DFT results

r2SCAN+U shifted to the HSE06 gap run on β-MnTe2O5 finished: direct absorption onset at α = 1 μm⁻¹ = 3.21 eV, computed blueshift of the absorption onset from the bandgap = 0.20 eV, direct absorption onset at α = 10 μm⁻¹ = 4.39 eV, optical absorption coefficient for vertical transitions at a wavelength of 589 nm = 0.00 per μm, maximum theoretical PV efficiency for a 0.5-micrometer-thick absorber (direct absorption only) = 2.5 %
r2SCAN run on Al3 Co1 Hf2 (P6_3/mmc, no. 194) finished: B_0 = 137 GPa
PET-MAD-S 1.6 (machine-learned potential) run on P2 Sc1 Ta1 Ti2 (I4mm, no. 107) finished: second-order elastic constant C44 = 88.26 GPa, ν_VRH = 0.262, longitudinal sound speed in the polycrystalline material = 6.105 km/s, S-wave velocity of the polycrystalline material = 3.467 km/s, Debye temperature derived from elastic moduli = 460.6 K
r2SCAN run on rutile palladium dioxide, spin polarization neglected finished: crystallographic density D_x = 7.16 g/cm³, E_coh = 3.66 eV/atom, electronic DOS g(E_F) = 0.671 per eV per atom [observed: PdO2 (rutile, P42/mnm): density = 7.44 g/cm³ (powder, pycnometric)]
r2SCAN run on Mg3PtGa3 (C2/m) finished: C44 = 34.9 GPa, C55 = 58.2 GPa, C66 = 33.0 GPa, C15 = -2.1 GPa, C25 = -0.8 GPa, C35 = 4.9 GPa
r2SCAN run on Ca1 Cu1 Sr1 (Cmcm, no. 63) finished: energy above the convex hull = 16 meV/atom, E_coh = 2.65 eV/atom, crystallographic density D_x = 3.12 g/cm³
r2SCAN run on CePd2Ga3 (P6/mmm) finished: L* value = 77, a* (CIELAB colour) = 1, b* = 7, chroma C* = 7
HSE06 run on Br3 Nb2 Se1 (C2/m, no. 12) finished: computed bandgap = 0.00 eV